Calculations on Ba$_{2}$CoO$_{6}$V (Fm$\bar{3}$m, #225) with PBEsol+SOC (remark: doubtful: the run may have ended in a false, metastable or unconverged electronic or spin state; another spin order may be lower) yield a magnetic moment of 2.95 μB/formula unit. With DFT (PBE), we obtain for KPt$_{2}$ (Fd$\bar{3}$m, #227) a magnetic moment of 0.00 μB/formula unit. Calculations on ilmenite KO$_{3}$Sb with r2SCAN meta-GGA yield a magnetic moment of 0.00 μB/formula unit. Calculations on SnTiZr (I4/mmm, #139) with HSE06 hybrid DFT (remark: other calculations of this phase find no net moment) yield a magnetic moment of 1.22 μB/formula unit. Calculations on Li2NiCoO4 (P-1) with r2SCAN+U yield a magnetic moment of 0.00 μB/formula unit. With HSE06 hybrid DFT, we obtain for ZnBe3Se4 (P-43m) a magnetic moment of 0.00 μB/formula unit. Calculations on Fe$_{21}$O$_{40}$Ti$_{9}$ (P1, #1) with r2SCAN+U yield a magnetic moment of 66.00 μB/formula unit. With r2SCAN+rVV10, we obtain for PdV (Pm-3m) (remark: another spin order may be lower) a magnetic moment of 2.67 μB/formula unit. Calculations on CuSn$_{2}$Ti$_{5}$ (I4/mcm, #140) with DFT (PBEsol) (remark: the magnetic order is undecided) yield a magnetic moment of 0.00 μB/formula unit. Calculations on BeFe$_{2}$ (I4/mcm, #140) with DFT (PBE) yield a magnetic moment of 4.05 μB/formula unit. With PBEsol+SOC, we obtain for MnInGe (I4mm) (remark: another spin order may be lower) a magnetic moment of 2.71 μB/formula unit. With r2SCAN meta-GGA, we obtain for In$_{5}$P$_{3}$Te$_{3}$ (Pmm2, #25) a magnetic moment of 0.00 μB/formula unit. With r2SCAN meta-GGA, we obtain for Cu$_{2}$NiPt$_{2}$ (C2/m, #12) a magnetic moment of 1.16 μB/formula unit. With HSEsol, we obtain for FeSn$_{2}$ (Fddd, #70) a magnetic moment of 2.47 μB/formula unit. With r2SCAN meta-GGA, we obtain for Be$_{2}$Te$_{3}$Zn (Cc, #9) a magnetic moment of 0.00 μB/formula unit. Calculations on BeCP2 (I-42d) with HSE06 hybrid DFT yield a magnetic moment of 0.00 μB/formula unit. With r2SCAN meta-GGA, we obtain for As$_{2}$BeO$_{6}$ (C2, #5) a magnetic moment of 0.00 μB/formula unit. Calculations on lacunar spinel GaNb$_{4}$S$_{8}$ with PBE+D3 yield a magnetic moment of 0.00 μB/formula unit. With r2SCAN meta-GGA, we obtain for LiPdBe (P4/nmm) a magnetic moment of 0.00 μB/formula unit. With r2SCAN+rVV10, we obtain for NiMn2VO6 (R-3) (remark: the magnetic order is undecided) a magnetic moment of 5.0 μB/formula unit. Calculations on D022 Al$_{3}$V with revPBE+D3 yield a magnetic moment of 0.00 μB/formula unit. With AM05, we obtain for CoCu$_{4}$Ni (P4/mmm, #123) (remark: another spin order may be lower) a magnetic moment of 1.63 μB/formula unit. Calculations on B$_{12}$Ba$_{2}$CuKSe$_{2}$ (C222$_{1}$, #20) with r2SCAN meta-GGA yield a magnetic moment of 0.00 μB/formula unit. Calculations on Sc2FeVO6 (R3) with r2SCAN meta-GGA (remark: another spin order may be lower) yield a magnetic moment of 6.80 μB/formula unit. With r2SCAN+rVV10, we obtain for Cu$_{2}$F$_{6}$Sr (C2/c, #15) a magnetic moment of 0.00 μB/formula unit. Calculations on CdCeF$_{6}$ (P2$_{1}$/m, #11) with r2SCAN meta-GGA yield a magnetic moment of 0.00 μB/formula unit. With r2SCAN meta-GGA, we obtain for BaNb$_{2}$O$_{7}$Rb$_{2}$ (C2/m, #12) a magnetic moment of 0.00 μB/formula unit. Calculations on H$_{3}$N$_{4}$O$_{12}$Rb (R3, #146) with r2SCAN+rVV10 yield a magnetic moment of 0.00 μB/formula unit. Calculations on AgCrF$_{4}$ (P2$_{1}$/c, #14) with r2SCAN+U yield a magnetic moment of 3.0 μB/formula unit. Calculations on TiCo2Al2 (R3m) with HSE06 hybrid DFT (remark: another spin order may be lower) yield a magnetic moment of 4.11 μB/formula unit. Calculations on La$_{3}$Si$_{2}$ (P4/mbm, #127) with r2SCAN meta-GGA (remark: the magnetic order is undecided) yield a magnetic moment of 0.73 μB/formula unit. Calculations on GaNbO$_{4}$ (P2/c, #13) with HSE06 hybrid DFT yield a magnetic moment of 0.00 μB/formula unit.